DFT results

Within r2SCAN, HgLiPS4 in I-4, no. 82 is found to have an E_above_hull of 0.0 meV/atom, an E_coh of 3.05 eV/atom, a density ρ of 3.68 g/cm^3 and a ΔEf with SOC of -0.586 eV/atom.
Within r2SCAN, InNaGe2O6 in C2/c, no. 15 is found to have an E_above_hull of 0.0 meV/atom, an E_coh of 4.74 eV/atom and a density ρ of 5.01 g/cm^3.
Within r2SCAN+rVV10, BaHgCdBr6 in P312 is found to have an E_above_hull of 73 meV/atom, an E_coh of 2.77 eV/atom, a density ρ of 5.04 g/cm^3 and a ΔEf with SOC of -1.303 eV/atom.
Within r2SCAN+rVV10, rhodium(III) iodide (RhI3) in C2/m, no. 12 is found to have an E_above_hull of 0.0 meV/atom, an E_coh of 2.90 eV/atom, a density ρ of 6.17 g/cm^3 and a ΔEf with SOC of -0.342 eV/atom. Experimentally, it has a density of 6.4 g/cm³ and a formation enthalpy of -40 kcal/mol (298 K).
Fe7O20P4 in P-1, no. 2 was studied in r2SCAN+U, where its E_above_hull equals 16 meV/atom and its density ρ equals 3.93 g/cm^3.
Within r2SCAN, Sn2LiF5 in Cc, no. 9 is found to have an E_above_hull of 59 meV/atom, an E_coh of 4.10 eV/atom, a density ρ of 4.73 g/cm^3 and a ΔEf with SOC of -2.531 eV/atom.
TcAcNa2N4 in Pmn2_1, no. 31 was studied in r2SCAN, where its E_above_hull equals 5 meV/atom, its E_coh equals 4.54 eV/atom, its density ρ equals 5.10 g/cm^3 and its ΔEf with SOC equals -0.648 eV/atom.
Within r2SCAN+U, VNpNaCl6 in P-31c, no. 163 is found to have an E_above_hull of 50 meV/atom and a density ρ of 3.63 g/cm^3.